Pm-3m Sc3InN (110)/Ibam Ba2ZnAs2 (010) | r2SCAN+rVV10 (remark: this method failed a lab check: work of separation) | ideal work of separation 1.01 J m⁻²
Pm-3m LaPd3 (110)/I4/mmm La2O2Te (103) | r2SCAN+rVV10 (remark: this method failed a lab check: work of separation) | ideal work of separation 1.63 J m⁻²